LiTi3Cl8 (lithium titanium chloride) (space group Cm) was studied in r2SCAN+U+rVV10, where its volume of the unit cell equals 530.2 Å³, its number of formula units Z equals 2 and its volume per atom equals 22.09 Å³.

InAl2PAs2 (space group Imm2) was studied in PET-MAD-S 1.6 (machine-learned potential), where its unit cell volume (Z = 2) equals 285.1 Å³.

Ba3 Hf1 O9 Sn1 Ti1 (space group P3m1) was studied in PBEsol, where its unit cell volume (Z = 1) equals 203.9 Å³.

Within LDA, 4H-CdI2 (space group P63mc) is found to have a unit cell volume (6 atoms) of 200.1 Å³.